| formula | symmetry | system | functional | result | lab value |
|---|---|---|---|---|---|
| PbHfO4 | Cmmm | - | r²SCAN | total magnetic moment per atom 0.00 μB per atom | - |
| AuPtSc | I4mm | - | r²SCAN | heat of formation -0.99 eV/atom | - |
| pyrite-type SnO2 | Pa-3 | +3.38% shear strain between [110] and [001] | r²SCAN | me* 0.17 m_0 | unstrained SnO2 (P42/mnm): electron mass 0.3 m_e (density-of-states) |
| MnNi4 | I4/m | - | GGA-PBEsol | maximum local magnetic moment 2.61 μB; magnetization 0.00 T; absolute spin polarisation at the Fermi level 0.00 %; ferromagnetic stabilization energy relative to the lowest competing magnetic order -73 meV per magnetic atom | Ni0.8Mn0.2 (alloy): ordered moment 0.98 μB (for Mn, 96 K, in 20 kOe field, neutron diffuse scattering), saturation moment per atom 0.43 μB (96 K, at elevated temperature, not extrapolated to 0 K, magnetization) |